Simulation summary

Formula  Symmetry  System  Theory  Remark  Result
strontium scandium molybdenum oxide (Sr2ScMoO6)  P21/c  -  r2SCAN+U  -  vibrational entropy at 50 K 15 J/(mol K); vibrational entropy at 100 K 58 J/(mol K); vibrational entropy at 200 K 148 J/(mol K); vibrational entropy at 298 K 221 J/(mol K); vibrational entropy at 600 K 375 J/(mol K); vibrational entropy at 1000 K 498 J/(mol K)
nickel rhodium fluoride (NiRh2F12)  P-1  -  r2SCAN+U+rVV10  -  vibrational entropy at 50 K 30 J/(mol K); vibrational entropy at 100 K 99 J/(mol K); vibrational entropy at 200 K 234 J/(mol K); vibrational entropy at 298 K 344 J/(mol K); vibrational entropy at 600 K 574 J/(mol K); vibrational entropy at 1000 K 758 J/(mol K)
nickel chromium sulfide (NiCr2S4)  C2/m  -  r2SCAN  -  C_V,m at 50 K 22.4 J/(mol K); C_V,m at 100 K 74.9 J/(mol K); C_V,m at 200 K 134.4 J/(mol K); C_V,m at 298 K 154.0 J/(mol K); C_V,m at 600 K 169.4 J/(mol K); C_V,m at 1000 K 172.9 J/(mol K)
intermetallic Y2OsGa3  Cm  double counting: fixed, bands: r2scan, kelvin: 600  r2SCAN+DMFT at 600 K with a fixed double counting  -  DMFT magnetic-ion character of the band-edge states (lesser of the two edge values, 0 if there is no gap or a broad band defines it) 0.00 %; electronic heat capacity coefficient by DMFT 8.52 mJ/(mol K²)
PdAu3I8  C2/m  -  r2SCAN+rVV10  -  energy above the convex hull 30 meV atom⁻¹; cohesive energy of the solid 2.36 eV per atom; total density of states (TDOS) at E_F 0.49 per eV per atom; unenhanced Sommerfeld coefficient γ 13.8 mJ/(mol K²); density ρ 6.88 g/cm³; energy of formation including the spin-orbit interaction -0.053 eV per atom
Hf2Ta4Ge3C3  C2/c  -  r2SCAN  -  energy above the convex hull 30 meV atom⁻¹; cohesive energy of the solid 7.24 eV per atom; total density of states (TDOS) at E_F 0.45 per eV per atom; unenhanced Sommerfeld coefficient γ 12.8 mJ/(mol K²); density ρ 12.64 g/cm³; energy of formation including the spin-orbit interaction -0.654 eV per atom
Zr2Rh2Ag  P4/mbm  -  PBEsol+DMFT  -  γ 8.495 mJ/(mol K²)
calcium palladium phosphide (Ca2Pd5P2)  P4/mmm  -  r2SCAN  -  energy above the convex hull 37 meV atom⁻¹; cohesive energy of the solid 4.35 eV per atom; total density of states (TDOS) at E_F 0.24 per eV per atom; unenhanced Sommerfeld coefficient γ 5.13 mJ/(mol K²); density ρ 7.46 g/cm³
titanium tantalum niobium oxide (TiTa2NbO8)  C222  -  PBEsol+DMFT  -  γ 17.81 mJ/(mol K²)
NpBPO  Pmc21  -  r2SCAN  -  energy above the convex hull 522 meV atom⁻¹; cohesive energy of the solid 5.58 eV per atom; total density of states (TDOS) at E_F 0.12 per eV per atom; unenhanced Sommerfeld coefficient γ 1.08 mJ/(mol K²); density ρ 7.31 g/cm³; energy of formation including the spin-orbit interaction -1.339 eV per atom
intermetallic Cu6ZnSn  P-6m2  -  r2SCAN  -  energy above the convex hull 36 meV atom⁻¹; cohesive energy of the solid 3.51 eV per atom; total density of states (TDOS) at E_F 0.31 per eV per atom; unenhanced Sommerfeld coefficient γ 5.76 mJ/(mol K²); density ρ 9.05 g/cm³; energy of formation including the spin-orbit interaction -0.001 eV per atom
CaLa6In5  Immm  -  r2SCAN  -  energy above the convex hull 61 meV atom⁻¹; cohesive energy of the solid 3.68 eV per atom; total density of states (TDOS) at E_F 0.77 per eV per atom; unenhanced Sommerfeld coefficient γ 21.6 mJ/(mol K²); density ρ 6.27 g/cm³
cubic Mn3B7O13I boracite  -  -  r2SCAN+U  -  vibrational entropy at 50 K 22 J/(mol K); vibrational entropy at 100 K 74 J/(mol K); vibrational entropy at 200 K 194 J/(mol K); vibrational entropy at 298 K 307 J/(mol K); vibrational entropy at 600 K 600 J/(mol K); vibrational entropy at 1000 K 869 J/(mol K)
Ba4InP4  P42/nmc  -  r2SCAN+rVV10  -  energy above the convex hull 117 meV atom⁻¹; cohesive energy of the solid 3.92 eV per atom; total density of states (TDOS) at E_F 0.87 per eV per atom; unenhanced Sommerfeld coefficient γ 18.54 mJ/(mol K²); density ρ 4.43 g/cm³
AgGe2AsSe6  C2/c  -  r2SCAN+rVV10  -  C_V,m at 50 K 106 J/(mol K); C_V,m at 100 K 176 J/(mol K); C_V,m at 200 K 224 J/(mol K); C_V,m at 298 K 237 J/(mol K); C_V,m at 600 K 246 J/(mol K); C_V,m at 1000 K 248 J/(mol K)
hafnium tantalum carbide (Hf2TaC2)  C2/c  -  r2SCAN, harmonic  -  upper-to-lower edge frequency ratio of the lowest phonon band gap (r2SCAN, 1 if no gap) 2.52; r2SCAN zero-point vibrational energy 60.3 meV atom⁻¹; r²SCAN-calculated S_vib at 298 K 118.5 J/(mol K)
intermetallic BaMg2Co  Cmcm  -  PBEsol+DMFT  -  γ 14.360 mJ/(mol K²)
strontium calcium rhodium oxide (Sr3CaRhO6)  R-3c  -  r2SCAN  -  C_V,m at 50 K 36 J/(mol K); C_V,m at 100 K 106 J/(mol K); C_V,m at 200 K 191 J/(mol K); C_V,m at 298 K 229 J/(mol K); C_V,m at 600 K 262 J/(mol K); C_V,m at 1000 K 270 J/(mol K)
Sr2PtP3  Fmmm  -  r2SCAN  -  energy above the convex hull 114 meV atom⁻¹; cohesive energy of the solid 4.26 eV per atom; total density of states (TDOS) at E_F 0.33 per eV per atom; unenhanced Sommerfeld coefficient γ 4.74 mJ/(mol K²); density ρ 5.73 g/cm³; energy of formation including the spin-orbit interaction -1.016 eV per atom
amorphous indium tin gallium aluminum oxide (Sn/(In+Sn+Ga+Al) = 0.25, Ga/(In+Sn+Ga+Al) = 0.18, Al/(In+Sn+Ga+Al) = 0.09)  -  -  r2SCAN+rVV10  a learned potential made the glass  S_vib at room temperature 2.45 k_B per atom; zero-point vibrational energy (ZPVE) 67.1 meV atom⁻¹
LiZnPSe4  I-4  -  r2SCAN+rVV10  -  vibrational entropy at 50 K 37.1 J/(mol K); vibrational entropy at 100 K 90.3 J/(mol K); vibrational entropy at 200 K 175.0 J/(mol K); vibrational entropy at 298 K 234.5 J/(mol K); vibrational entropy at 600 K 350.0 J/(mol K); vibrational entropy at 1000 K 437.5 J/(mol K)
cerium neptunium sulfide (Ce2Np2S7)  Imm2  -  r2SCAN  -  energy above the convex hull 42 meV atom⁻¹; cohesive energy of the solid 5.51 eV per atom; total density of states (TDOS) at E_F 0.77 per eV per atom; unenhanced Sommerfeld coefficient γ 19.9 mJ/(mol K²); density ρ 6.57 g/cm³; energy of formation including the spin-orbit interaction -2.104 eV per atom
zirconium nickel silicide (ZrNi2Si2)  I4/mmm  at 5 GPa  PBEsol  -  lowest Γ-point phonon frequency excluding acoustic modes (imaginary reported as negative) 181.6 1/cm; direction-averaged CLTE at room temperature 7.467 10⁻⁶/K; heat-capacity-weighted average of the mode Grüneisen parameters at room temperature 1.669; constant-pressure heat capacity (Cp) at room temperature 110.10 J/(mol K); entropy S at T = 298.15 K 119.50 J/(mol K)
VCrAlC  P-6m2  -  r2SCAN  -  energy above the convex hull 61 meV atom⁻¹; cohesive energy of the solid 5.20 eV per atom; total density of states (TDOS) at E_F 0.43 per eV per atom; unenhanced Sommerfeld coefficient γ 4.04 mJ/(mol K²); density ρ 5.08 g/cm³